{"formula": "Al4CoLa(101) slab", "sg": "Pmma", "case": "La-terminated, with Al beneath and, on the other side, Al-terminated, with La beneath", "xc": "DFT (r2SCAN)", "mean surface energy [J/m²]": 1.51, "mean tensile surface stress averaged over directions [N/m]": 1.8}
{"formula": "CuTl2PSe2", "sg": "I-4m2", "xc": "hybrid DFT (HSE06)", "calculated band gap [eV]": 0.00}